monoclinic InGa3P3As [Cm, No. 8] was studied in GFN1-xTB (tight binding), where its cell volume equals 373.5 Å³ and its number of formula units Z equals 2.
Within PBEsol, orthorhombic AgAlSe2 [Pna21, No. 33] is found to have a unit cell volume (Z = 4) of 385.5 Å³.
Within r²SCAN, orthorhombic SnGeSi2O8 [Immm, No. 71] is found to have a unit cell volume of 221.0 Å³ and a number of formula units Z of 2.
Within r2SCAN+rVV10, triclinic C10H14CuN2O7S2 [P-1, No. 2] is found to have a conventional cell volume of 682.6 Å³ and a number of atoms in the cell of 72.
Within PBE, Na3As-type Rb3As [P63/mmc] is found to have a volume of the unit cell of 359.4 Å³ and a number of formula units Z of 2.
orthorhombic LiNiSnO4 [Imma, No. 74] was studied in r2SCANh, where its volume of the unit cell (28 atoms) equals 303.5 Å³ and its volume per atom equals 10.84 Å³.
TiPt6Si4 [P-6m2] was studied in HSE06, where its unit cell volume equals 163.7 Å³ and its number of formula units Z equals 1.
Within r2SCAN+rVV10, tetragonal NOClF4 [I4cm, No. 108] is found to have a volume of the conventional unit cell (Z = 4) of 383.0 Å³.
Within MACE-MPA-0 (machine-learned potential), Mo3Ag [Pm-3n] is found to have a unit-cell volume of 127.8 Å³ and a number of atoms in the cell of 8.
rhombohedral SnGeCO [R3m, No. 160] was studied in SevenNet-0 (machine-learned potential), where its volume of the unit cell (hexagonal axes) equals 186.0 Å³, its number of atoms in the cell equals 12 and its volume per atom equals 15.50 Å³.
Within HSE06, Ag2CdGeS2Se2 [Fmm2] is found to have a unit cell volume of 796.5 Å³ and a number of formula units Z of 4.
hexagonal ScNiSi [P-62m, No. 189] was studied in r2SCAN+rVV10, where its unit cell volume equals 129.2 Å³ and its number of atoms in the cell equals 9.
Within r²SCAN, InBi [P4/nmm] (remark: doubtful: it relaxed to a cell whose proportions differ from the given one's by over 8%) is found to have a cell volume V of 126.0 Å³, a number of atoms in the cell of 4 and a volume per atom of 31.51 Å³.
Within GFN1-xTB (tight binding), SnBi2Te4 [R-3m] is found to have a volume of the conventional unit cell (hexagonal axes) of 607.2 Å³, a number of atoms in the cell of 21 and a volume per atom of 28.91 Å³.
Within rev-vdW-DF2, rhombohedral BiGeI [R-3m, No. 166] is found to have a unit-cell volume (hexagonal axes, Z = 6) of 649.4 Å³.
trigonal RbLiSiF6 [P312, No. 149] was studied in r²SCAN, where its unit cell volume equals 131.2 Å³, its number of formula units Z equals 1 and its volume per atom equals 14.58 Å³.
ZnMn4S8 [R-3m] was studied in r²SCAN, where its cell volume (hexagonal axes, 39 atoms) equals 728.5 Å³.
Within r²SCAN, La4ZrSn3 [I4/mcm] is found to have a unit cell volume of 967.7 Å³ and a number of atoms in the cell of 32.
Within HSE06, K4Ta3NbO12 [R-3m] is found to have a unit cell volume (hexagonal axes, 60 atoms) of 759.6 Å³.
Within r2SCAN+D3, marcasite CrSb2 (remark: D3 may have made this false) is found to have a unit-cell volume of 136.9 Å³ and a number of formula units Z of 2.
trigonal Sn2VMo2Te10 [P-3m1, No. 164] was studied in rVV10, where its unit-cell volume (Z = 1) equals 434.2 Å³.
tetragonal K2BiNbO6 [P4/mmm, No. 123] was studied in SevenNet-0 (machine-learned potential), where its unit cell volume equals 144.4 Å³, its number of formula units Z equals 1 and its volume per atom equals 14.44 Å³.
Cr3Au2Si6 [Immm] was studied in r²SCAN, where its unit-cell volume (22 atoms) equals 292.2 Å³.
tetragonal Zn4Ag3 [I4/mmm, No. 139] was studied in HISS, where its cell volume V (Z = 2) equals 221.4 Å³.
Within PBEsol, orthorhombic ordered PtGe0.5Si0.5 [Pmn21, No. 31] is found to have a cell volume V of 123.8 Å³ and a number of atoms in the cell of 8.
Within HSE06, orthorhombic CaMg [Pnma, No. 62] is found to have a volume of the conventional unit cell (Z = 4) of 257.5 Å³ and a volume per atom of 32.19 Å³.
Within r2SCAN+D4, trigonal LiCd2BrCl4 [P3m1, No. 156] is found to have a unit-cell volume (Z = 1) of 201.0 Å³.
Within PBEsol, Ta2W2Re [I4mm] is found to have a volume of the conventional unit cell of 161.4 Å³ and a number of formula units Z of 2.
Bi2Te3 [R-3m] was studied in PBE+D3(BJ), where its volume of the conventional unit cell (hexagonal axes, Z = 3) equals 504.4 Å³.
orthorhombic RbCa2Cl5 [Immm, No. 71] was studied in r2SCAN+D3(BJ), where its cell volume V (16 atoms) equals 424.9 Å³ and its volume per atom equals 26.56 Å³.
orthorhombic Co3IrAl3Ga [Pmmm, No. 47] was studied in r²SCAN, where its volume of the conventional unit cell (8 atoms) equals 95.85 Å³.
Within r2SCAN+U, CrBO3 [Pnma] is found to have a unit cell volume (20 atoms) of 179.0 Å³.